Formula; Space group; Functional; Result
Ni3Ir2Pt2; C2/m; r²SCAN; "states at Fermi level with spin-orbit coupling 1.19 per eV per atom; cohesive energy with spin-orbit coupling 5.25 eV/atom"
ThPo2Cl2; C2/m; r2SCAN+rVV10; states at Fermi level with spin-orbit coupling 0.27 per eV per atom
LaAg2Sn2; C2/m; r²SCAN; states at Fermi level with spin-orbit coupling 0.30 per eV per atom
Cu2CdGeTe3Se; Cm; r2SCAN+rVV10; states at Fermi level with spin-orbit coupling 0.006 per eV per atom